Simulation summary

Calculations on tetragonal Al2MgSe4 (space group I-4, #82) with r2SCAN+rVV10 yield a unit cell volume of 351.7 Å³ and a number of atoms in the cell of 14. Calculations on orthorhombic GaAl2CuIr4 (space group Fmm2, #42) with GGA-PBEsol yield a unit cell volume of 424.7 Å³, a number of atoms in the cell of 32 and a volume per atom of 13.27 Å³. Calculations on tetragonal In2PBi (space group I-42d, #122) with r²SCAN yield a unit cell volume of 502.7 Å³ and a number of atoms in the cell of 16. Calculations on rhombohedral PbGeSTe (space group R3m, #160) with GGA-PBEsol yield a unit cell volume (hexagonal axes) of 311.9 Å³ and a number of atoms in the cell of 12. Calculations on trigonal V2NbTiN4 (space group P3m1, #156) with PET-OMat-S (machine-learned potential) yield a unit cell volume (Z = 1) of 89.65 Å³. Calculations on monoclinic Ni2CaSb2 (space group C2/m, #12) with GGA-PBEsol yield a unit cell volume (Z = 2) of 197.9 Å³. Calculations on trigonal TiNiTeO6 (space group P-31c, #163) with r2SCAN+U yield a unit cell volume (Z = 2) of 197.1 Å³. Calculations on monoclinic V2Hg3O6 (space group C2/m, #12) with r²SCAN yield a unit cell volume of 368.3 Å³ and a number of formula units Z of 2. With HSE, we obtain for hexagonal VNaI3 (space group P6_3/mmc, #194) (remark: not the ground state) a unit cell volume of 379.4 Å³ and a number of atoms in the cell of 10. Calculations on tetragonal Li5NiTi2 (space group I4/mmm, #139) with GGA-PBEsol yield a unit cell volume (Z = 2) of 236.2 Å³. Calculations on orthorhombic Zn3SeTe2 (space group C222, #21) with PET-MAD-S 1.6 (machine-learned potential) yield a unit cell volume of 636.1 Å³, a number of formula units Z of 4 and a volume per atom of 26.50 Å³. Calculations on trigonal MoY2Pb3O9 (space group P-3m1, #164) with HSE yield a unit cell volume of 225.2 Å³ and a number of atoms in the cell of 15. With HSE, we obtain for monoclinic ScRb2SbS4 (space group P2/m, #10) a unit cell volume of 206.8 Å³ and a number of formula units Z of 1. Calculations on Ti2NbMoCu2 (space group P4mm) with r²SCAN yield a unit cell volume of 89.76 Å³, a number of formula units Z of 1 and a volume per atom of 14.96 Å³. Calculations on MgZrNi2 (space group Amm2) with GGA-PBEsol yield a unit cell volume of 124.4 Å³, a number of formula units Z of 2 and a volume per atom of 15.55 Å³. With HSE, we obtain for orthorhombic BiLa4Te3 (space group Cmmm, #65) a unit cell volume (Z = 2) of 549.3 Å³ and a volume per atom of 34.33 Å³. Calculations on Ta2C (space group R-3m) with PET-OMAD-S (machine-learned potential) yield a unit cell volume (hexagonal axes) of 123.8 Å³, a number of atoms in the cell of 9 and a volume per atom of 13.76 Å³. With LAK, we obtain for monoclinic Ge5Se4Te (space group C2/m, #12) a unit cell volume of 515.9 Å³ and a number of formula units Z of 2. With r²SCAN, we obtain for ZrTiW12 (space group Cmmm) a unit cell volume of 456.7 Å³, a number of formula units Z of 2 and a volume per atom of 16.31 Å³. Calculations on tetragonal U5N4Te3 (space group P4/mmm, #123) with GGA-PBE yield a unit cell volume of 245.2 Å³ and a number of formula units Z of 1. Calculations on orthorhombic NbTa11 (space group Cmmm, #65) with r²SCAN yield a unit cell volume (Z = 2) of 433.4 Å³ and a volume per atom of 18.06 Å³. With HSE, we obtain for rhombohedral SnFeBiSrO6 (space group R3, #146) (remark: not the ground state) a unit cell volume (hexagonal axes, Z = 3) of 386.4 Å³ and a volume per atom of 12.88 Å³. With LDA, we obtain for delafossite AgAlO2 (space group R-3m) a unit cell volume (hexagonal axes) of 127.8 Å³, a number of formula units Z of 3 and a volume per atom of 10.65 Å³. Calculations on tetragonal Na3PS4 (space group P-42_1c, #114) with r²SCAN yield a unit cell volume (16 atoms) of 341.0 Å³. With HSE, we obtain for Ba6Au3Sb2As (space group Immm) a unit cell volume of 819.8 Å³, a number of atoms in the cell of 24 and a volume per atom of 34.16 Å³. Calculations on hexagonal ZrSiO4 (space group P6_3mc, #186) with SevenNet-0 (machine-learned potential) yield a unit cell volume (Z = 2) of 287.9 Å³ and a volume per atom of 23.99 Å³. Calculations on hexagonal Fe3W2Si (space group P6_3/mmc, #194) with r²SCAN yield a unit cell volume of 151.7 Å³ and a number of atoms in the cell of 12. Calculations on Ge with GGA-PBEsol yield a unit cell volume of 182.4 Å³ and a number of atoms in the cell of 8. With LDA, we obtain for LaAlGe2 (space group P-3m1) a unit cell volume (Z = 2) of 175.4 Å³ and a volume per atom of 21.92 Å³. Calculations on orthorhombic AuTi3 (space group Cmcm, #63) with PET-OMAD-S (machine-learned potential) yield a unit cell volume (16 atoms) of 262.5 Å³. Calculations on delta-SnAu (space group P6_3/mmc, #194) with MS2 yield a unit cell volume (4 atoms) of 89.35 Å³. Calculations on tetragonal Cu3Cd5 (space group I4mm, #107) with r2SCAN+D3(BJ)-ATM yield a unit cell volume of 269.6 Å³ and a number of atoms in the cell of 16.